Cd4Se3S in P-43m was studied in PBEsol, where its volume of the conventional unit cell equals 218.7 Å³ and its number of formula units Z equals 1.
trigonal B$_3$As$_2$N in P3m1, #156 was studied in optB86b-vdW, where its volume of the conventional unit cell equals 68.01 Å³ and its number of atoms in the cell equals 6.
Within PBEsol, orthorhombic LiCaZn$_4$Ga$_2$Al$_2$ in C222, #21 is found to have a unit cell volume of 358.3 Å³ and a number of atoms in the cell of 20.
hexagonal cobalt monosilicide in P6$_3$/mmc, #194 was studied in SevenNet-l3i5 (machine-learned potential), where its unit cell volume (4 atoms) equals 50.56 Å³.
tetragonal Bi$_2$MoO$_6$ in I-42m, #121 was studied in r2SCAN, where its cell volume V equals 281.5 Å³, its number of atoms in the cell equals 18 and its volume per atom equals 15.64 Å³.
rhombohedral PdNi$_7$ in R-3m, #166 was studied in PET-OMat-S (machine-learned potential), where its unit cell volume (hexagonal axes, 24 atoms) equals 275.0 Å³ and its volume per atom equals 11.46 Å³.
rhombohedral ordered Hf$_{0.2}$Zr$_{0.8}$O$_2$ in R-3m, #166 was studied in r2SCAN, where its cell volume (hexagonal axes) equals 492.5 Å³ and its number of atoms in the cell equals 45.
Within HSE06, cubic Mo$_2$CrMn in Fm-3m, #225 is found to have a volume of the unit cell of 210.9 Å³, a number of atoms in the cell of 16 and a volume per atom of 13.18 Å³.
cubic K$_2$GaBO$_4$ in F-43m, #216 was studied in r2SCAN, where its volume of the conventional unit cell (32 atoms) equals 429.9 Å³.
monoclinic NaCd$_2$InSe$_3$S in Cm, #8 was studied in PBEsol, where its cell volume V (Z = 2) equals 450.0 Å³.
InS in C2/m was studied in HSE06+D3(BJ), where its unit cell volume (8 atoms) equals 203.5 Å³.
AuNi4In in Cmmm was studied in r2SCAN, where its volume of the unit cell (12 atoms) equals 156.6 Å³.
Within PBEsol, monoclinic Y$_2$TcRu$_2$Al in C2/m, #12 is found to have a unit cell volume of 211.3 Å³ and a number of atoms in the cell of 12.
Within PET-OMAD-S (machine-learned potential), Cd2Mg2SeTe3 in R3m is found to have a unit-cell volume (hexagonal axes) of 772.2 Å³, a number of atoms in the cell of 24 and a volume per atom of 32.18 Å³.
Within PBEsol, orthorhombic MgCuSe$_2$ in Pmn2$_1$, #31 is found to have a cell volume of 182.9 Å³ and a number of formula units Z of 2.
orthorhombic Cd$_2$Zn$_3$S$_2$Se$_3$ in Imm2, #44 was studied in PBEsol, where its unit-cell volume equals 463.2 Å³, its number of formula units Z equals 2 and its volume per atom equals 23.16 Å³.